DFT results

hexagonal CuZr<sub>6</sub>As<sub>2</sub>(10-10) surface (space group P-62m, #189), terminated by Zr over As, Zr and Zr<sub>2</sub>Cu by DFT (r2SCAN) → surface relaxation Δz of the outer Zr atoms (relative to the slab center, outward positive) -0.30 Å
rhombohedral CdHgO<sub>2</sub>(10-14) surface (space group R-3m, #166), terminated by O over HgCd by DFT (r2SCAN) → surface relaxation Δz of the outer O atoms (relative to the slab center, outward positive) -0.20 Å
monoclinic BaSb<sub>2</sub>F<sub>8</sub>(11-1) surface (space group C2/m, #12), terminated by F over 2 F by r2SCAN+rVV10 → surface relaxation Δz of the outer F atoms (relative to the slab center, outward positive) -1.44 Å